Simulation summary

Crystal	Space group	Theory	Result
NaTl2AsO4	P21/m	r2SCAN	NN As–O separation 1.69 Å; NN Na–O separation 2.27 Å; NN Tl–O separation 2.56 Å
Tl3AgZr2Se6	C2/m	r2SCAN+rVV10	NN Zr–Se separation 2.69 Å; NN Ag–Se separation 2.82 Å; NN Tl–Se separation 3.17 Å